## rhombohedral PbPtF₆ [R-3, #148]
HSE results
total magnetic moment per formula unit: 0.00 μ_B

## Sr2CuF6 [Cmce]
r²SCAN results
remark: the magnetic order is undecided
total spin moment per formula unit: 1.00 μB

## tetragonal Fe₂TiO₄ (iron orthotitanate) [I4₁/a, #88]
r2SCAN+U results
magnetic moment: 8.00 μB per formula unit

## GaAl2CrO6 [Cmc21]
r2SCAN+U results
total spin moment per formula unit: 0.00 μB